Calculations on MnMg30BaO32 (P4/mmm) with r2SCAN+U yield a magnetisation μ0M of 0.093 T.
With DFT (r2SCAN), we obtain for ordered TiCoNiGa0.5Al0.5 (P-4m2) a magnetisation μ0M of 0.47 T and a spin polarisation at the Fermi level of 94 %.
With r2SCAN+rVV10, we obtain for Cs2AmCl4 (I4/mmm) a magnetisation μ0M of 0.31 T.